DFT results

Calculations on Pt2PdCaO6 (Cmmm) with r²SCAN yield a ⟨ε_∞⟩ of 8.98. With r²SCAN, we obtain for SnIn2SiP4 (Fmm2) (remark: metallic, and in good metals electrons carry most of the heat) a bulk/shear modulus ratio of 1.78, a longitudinal speed of sound of 4.86 km s⁻¹, a transverse acoustic velocity of 2.75 km s⁻¹, a Debye-averaged speed of sound of 3.06 km s⁻¹, a Debye temperature (Θ_D) of 318 K and a theoretical minimum κ_L of 0.70 W/mK. With r²SCAN, we obtain for PbNa2TeO6 (Pnn2) an E(VB) − E(VB−1) of 0.01 eV. With r2SCAN+rVV10, we obtain for a-Hf0.58Sr0.42O0.87N0.47 (remark: a learned potential made the glass) a 300 K min. thermal conductivity (Cahill-Pohl) of 0.73 W/mK, a high-temperature limit of the Cahill-Pohl minimum thermal conductivity of 0.79 W/mK, a longitudinal sound velocity of 4.36 km s⁻¹ and a transverse speed of sound of 2.27 km s⁻¹.